According to r²SCAN+rVV10, CdCl9Cs3Mg2 (#164) has an energy spacing of the two uppermost valence bands of 0.00 eV.
At the r²SCAN+rVV10 level, C12H13N3O5 (#2) shows an energy spacing of the two uppermost valence bands of 0.14 eV.
According to r²SCAN+rVV10, Ag3Br2I (#44) has an energy spacing of the two uppermost valence bands of 0.00 eV.
According to r²SCAN+rVV10, Cs4KI5 (I4/mmm) has an energy spacing of the two uppermost valence bands of 0.00 eV.
At the r²SCAN+rVV10 level, Au3Bi2K3 (#166) shows an energy spacing of the two uppermost valence bands of 0.00 eV.
At the DFT-r2SCAN level, CaPt3O6 (Cmmm) shows an energy spacing of the two uppermost valence bands of 0.56 eV.
According to r²SCAN+rVV10, Cs2I2ORb2 (#139) has an energy spacing of the two uppermost valence bands of 0.00 eV.
At the r²SCAN+rVV10 level, C18H10F2N2O (#2) shows an energy spacing of the two uppermost valence bands of 0.00 eV.
According to r²SCAN+rVV10, Br6InNa2Rb (#146) has an energy spacing of the two uppermost valence bands of 0.00 eV.
According to r²SCAN+rVV10, Br5CdKZn (#15) has an energy spacing of the two uppermost valence bands of 0.01 eV.
At the r²SCAN+rVV10 level, C13H13NO5 (#7) shows an energy spacing of the two uppermost valence bands of 0.00 eV.
At the DFT-r2SCAN level, CsO8TlW2 (#164) shows an energy spacing of the two uppermost valence bands of 0.00 eV.
According to r²SCAN+rVV10, AuI3 (auric iodide) (#2) has an energy spacing of the two uppermost valence bands of 0.23 eV.
According to r²SCAN+rVV10, RbSc5Se8 (#12) has an energy spacing of the two uppermost valence bands of 0.00 eV.
According to r²SCAN+rVV10, AuInSe2 (#84) has an energy spacing of the two uppermost valence bands of 0.29 eV.
According to DFT-r2SCAN, LuWO4Cl (C2/m) has an energy spacing of the two uppermost valence bands of 0.23 eV.